formula; space group; method; result
Si(CN₂)₂; #224; r2SCAN; "unit cell volume 292.9 Å³; number of atoms in the cell 14"
Al₇PAs₆; #146; GFN1-xTB (tight binding); "conventional cell volume (hexagonal axes) 907.2 Å³; number of atoms in the cell 42"
vanadium palladium silicide V₆PdSi; #200; MACE-MPA-0 (machine-learned potential); cell volume (8 atoms) 105.6 Å³
lanthanum indium sulfide LaInS₂; #194; MACE-MPA-0 (machine-learned potential); "unit cell volume 237.9 Å³; number of formula units Z 2"
intermetallic HfTaNb₇; #8; SG4; "unit-cell volume 322.6 Å³; number of formula units Z 2"
C₂₂H₁₆N₆O₁₀Zn; #2; r2SCAN+rVV10; "volume of the conventional unit cell 541.2 Å³; number of atoms in the cell 55"
RbYS2; R-3m; LDA; "cell volume V (hexagonal axes, 12 atoms) 307.1 Å³; volume per atom 25.59 Å³"
intermetallic Gd₃Ni₂Pb; #108; r2SCAN; "volume of the conventional unit cell 1657 Å³; number of atoms in the cell 72"
C₁₂H₁₀Cl₂ZnN₂O₄; #2; rVV10; "unit cell volume (31 atoms) 322.8 Å³; volume per atom 10.41 Å³"
zinc platinum oxide ZnPtO₃; #65; r2SCAN; "cell volume (20 atoms) 223.1 Å³; volume per atom 11.16 Å³"
Ra₂LaSbO₆; #148; PBEsol; "conventional cell volume (hexagonal axes) 492.2 Å³; number of formula units Z 3"
rubidium thorium bromide Rb₂ThBr₆; #87; r2SCAN; "volume of the unit cell 698.9 Å³; number of atoms in the cell 18"